{"compound": "La2MgTiO6", "space_group": "P21/c", "system": "Nb on Ti's site", "method": "r²SCAN with HSE06 band edges", "remark": "further charges may be stable", "full width at half maximum of the emission band at room temperature for hole capture at charge 0 [eV]": 0.64}
{"compound": "C₂GeV₃", "space_group": "P6₃/mmc", "system": "temperature: 1600", "method": "PET-OMat, by classical dynamics", "average linear CTE (300–1600 K, MD with a universal MLIP) [10⁻⁶/K]": 11.5}